Calculated properties

Q: What does DFT (PBE) give for Au4HfS4 (I-42m, tetragonal)?
A: The unit cell volume is 419.0 Å³ and the number of atoms in the cell is 18.

Task: estimate the hybrid DFT (HSE06) result for BaLa2Au (P4mm, tetragonal).
Answer: unit cell volume 148.4 Å³, number of formula units Z 1 and volume per atom 37.10 Å³

Q: What does PET-OMAD-S (machine-learned potential) give for Ta4V2C3 (P3m1, trigonal)?
A: The unit cell volume is 113.8 Å³, the number of formula units Z is 1 and the volume per atom is 12.64 Å³.

Q: What does r2SCAN+SOC give for MgNb2C (R-3m, rhombohedral)?
A: The unit cell volume (hexagonal axes, 12 atoms) is 192.3 Å³.